First-principles data

1. orthorhombic WMoIrPt in #47: TM unit-cell volume (Z = 1) 59.58 Å³